Simulation summary

At the r²SCAN+rVV10 level, CuGaTeSe (Cc) shows a percent a-axis strain at 1% volumetric strain of 0.34, a percentage b-axis strain at 1% volumetric strain of 0.34 and a % change in c per 1% change in cell volume of 0.32.